Computed values

[EAM (force field)] Ni1 Pt3 Ta6 (No. 38): lowest optical phonon at the zone centre (negative if imaginary) = 39.32 cm⁻¹
[GGA-PBEsol] ordered Sc0.625Ga0.375N (No. 99): lowest optical phonon at the zone centre (negative if imaginary) = 23.13 cm⁻¹
[DFT-LDA] C1 Mg2 Sc6 (No. 225): lowest optical phonon at the zone centre (negative if imaginary) = 43.38 cm⁻¹
[GGA-PBEsol] Ag2 Pb2 S3 (No. 12), using the Na2Pb2S3 cell parameters: lowest optical phonon at the zone centre (negative if imaginary) = -40.76 cm⁻¹